{"formula": "Rb2AgNbO4", "sg": "I-42m", "xc": "DFT (PBEsol)", "average volume per atom [Å3/atom]": 20.0}